compound	symmetry	method	electron-phonon mass enhancement parameter λ
HfZr5N5	C2/m	linear response in r²SCAN	0.61